r²SCAN+rVV10 gives an amorphous solid of 20.3% PbO, 5.2% Bi2O3, 4.9% Al2O3, 69.6% SiO2 by moles (remark: a learned potential made the glass; this method failed its lab check; its conductivities tend to be low) an Allen–Feldman thermal conductivity κAF at T = 600 K of 0.740 W/(m·K). r²SCAN+rVV10 predicts that HfTiOx glass (Hf:Ti = 94:6) (remark: a learned potential made the glass; this method failed its lab check; its conductivities tend to be low) has an Allen–Feldman thermal conductivity κAF at T = 100 K of 0.410 W/(m·K), an Allen–Feldman thermal conductivity κAF at T = 150 K of 0.566 W/(m·K), an Allen–Feldman thermal conductivity κAF at T = 200 K of 0.687 W/(m·K), an Allen–Feldman thermal conductivity κAF at T = 250 K of 0.776 W/(m·K), an Allen–Feldman thermal conductivity κAF at T = 400 K of 0.924 W/(m·K) and an Allen–Feldman thermal conductivity κAF at T = 500 K of 0.970 W/(m·K). r²SCAN+rVV10 gives Al0.56B0.22Y0.22Ox glass (remark: a learned potential made the glass; this method failed its lab check; its conductivities tend to be low) an Allen–Feldman thermal conductivity κAF at T = 600 K of 1.19 W/(m·K). r²SCAN+rVV10 predicts that Al0.77Y0.12K0.11Ox glass (remark: a learned potential made the glass; this method failed its lab check; its conductivities tend to be low) has an Allen–Feldman thermal conductivity κAF at T = 100 K of 0.456 W/(m·K), an Allen–Feldman thermal conductivity κAF at T = 150 K of 0.679 W/(m·K), an Allen–Feldman thermal conductivity κAF at T = 200 K of 0.844 W/(m·K), an Allen–Feldman thermal conductivity κAF at T = 250 K of 0.965 W/(m·K), an Allen–Feldman thermal conductivity κAF at T = 400 K of 1.17 W/(m·K) and an Allen–Feldman thermal conductivity κAF at T = 500 K of 1.24 W/(m·K). r²SCAN+rVV10 predicts that Al0.42Te0.58O1.79 glass (remark: a learned potential made the glass; this method failed its lab check; its conductivities tend to be low) has an Allen–Feldman thermal conductivity κAF at T = 100 K of 0.308 W/(m·K), an Allen–Feldman thermal conductivity κAF at T = 150 K of 0.410 W/(m·K), an Allen–Feldman thermal conductivity κAF at T = 200 K of 0.483 W/(m·K), an Allen–Feldman thermal conductivity κAF at T = 250 K of 0.536 W/(m·K), an Allen–Feldman thermal conductivity κAF at T = 400 K of 0.625 W/(m·K) and an Allen–Feldman thermal conductivity κAF at T = 500 K of 0.654 W/(m·K). r²SCAN+rVV10 gives Zn0.5Hf0.25Mg0.25O1.25 glass (remark: a learned potential made the glass; this method failed its lab check; its conductivities tend to be low) an Allen–Feldman thermal conductivity κAF at T = 100 K of 0.416 W/(m·K), an Allen–Feldman thermal conductivity κAF at T = 150 K of 0.562 W/(m·K), an Allen–Feldman thermal conductivity κAF at T = 200 K of 0.668 W/(m·K), an Allen–Feldman thermal conductivity κAF at T = 250 K of 0.743 W/(m·K), an Allen–Feldman thermal conductivity κAF at T = 400 K of 0.858 W/(m·K) and an Allen–Feldman thermal conductivity κAF at T = 500 K of 0.893 W/(m·K). r²SCAN+rVV10 predicts that Se0.46As0.37Te0.17 glass (remark: a learned potential made the glass; this method failed its lab check; its conductivities tend to be low) has an Allen–Feldman thermal conductivity κAF at T = 100 K of 0.130 W/(m·K), an Allen–Feldman thermal conductivity κAF at T = 150 K of 0.137 W/(m·K), an Allen–Feldman thermal conductivity κAF at T = 200 K of 0.141 W/(m·K), an Allen–Feldman thermal conductivity κAF at T = 250 K of 0.142 W/(m·K), an Allen–Feldman thermal conductivity κAF at T = 400 K of 0.144 W/(m·K) and an Allen–Feldman thermal conductivity κAF at T = 500 K of 0.144 W/(m·K). r²SCAN+rVV10 gives Si0.5B0.45Ti0.05O1.78 glass (remark: a learned potential made the glass; the cells have voids; this method failed its lab check; its conductivities tend to be low) an Allen–Feldman thermal conductivity κAF at T = 100 K of 0.375 W/(m·K), an Allen–Feldman thermal conductivity κAF at T = 150 K of 0.505 W/(m·K), an Allen–Feldman thermal conductivity κAF at T = 200 K of 0.599 W/(m·K), an Allen–Feldman thermal conductivity κAF at T = 250 K of 0.670 W/(m·K), an Allen–Feldman thermal conductivity κAF at T = 400 K of 0.808 W/(m·K) and an Allen–Feldman thermal conductivity κAF at T = 500 K of 0.863 W/(m·K). r²SCAN+rVV10 predicts that amorphous Zr60La40 oxynitride with 30% N (remark: a learned potential made the glass; this method failed its lab check; its conductivities tend to be low) has an Allen–Feldman thermal conductivity κAF at T = 100 K of 0.414 W/(m·K), an Allen–Feldman thermal conductivity κAF at T = 150 K of 0.563 W/(m·K), an Allen–Feldman thermal conductivity κAF at T = 200 K of 0.667 W/(m·K), an Allen–Feldman thermal conductivity κAF at T = 250 K of 0.738 W/(m·K), an Allen–Feldman thermal conductivity κAF at T = 400 K of 0.845 W/(m·K) and an Allen–Feldman thermal conductivity κAF at T = 500 K of 0.876 W/(m·K). r²SCAN+rVV10 predicts that amorphous Zr53Ta35Y12 oxide (remark: a learned potential made the glass; this method failed its lab check; its conductivities tend to be low) has an Allen–Feldman thermal conductivity κAF at T = 600 K of 1.01 W/(m·K). r²SCAN+rVV10 predicts that Si0.5Al0.29Zr0.21O1.86 glass (remark: a learned potential made the glass; this method failed its lab check; its conductivities tend to be low) has an Allen–Feldman thermal conductivity κAF at T = 100 K of 0.427 W/(m·K), an Allen–Feldman thermal conductivity κAF at T = 150 K of 0.603 W/(m·K), an Allen–Feldman thermal conductivity κAF at T = 200 K of 0.729 W/(m·K), an Allen–Feldman thermal conductivity κAF at T = 250 K of 0.820 W/(m·K), an Allen–Feldman thermal conductivity κAF at T = 400 K of 0.980 W/(m·K) and an Allen–Feldman thermal conductivity κAF at T = 500 K of 1.04 W/(m·K). r²SCAN+rVV10 gives Hf0.51Si0.24Y0.19La0.06O1.88 glass (remark: a learned potential made the glass; this method failed its lab check; its conductivities tend to be low) an Allen–Feldman thermal conductivity κAF at T = 100 K of 0.375 W/(m·K), an Allen–Feldman thermal conductivity κAF at T = 150 K of 0.510 W/(m·K), an Allen–Feldman thermal conductivity κAF at T = 200 K of 0.608 W/(m·K), an Allen–Feldman thermal conductivity κAF at T = 250 K of 0.679 W/(m·K), an Allen–Feldman thermal conductivity κAF at T = 400 K of 0.793 W/(m·K) and an Allen–Feldman thermal conductivity κAF at T = 500 K of 0.830 W/(m·K).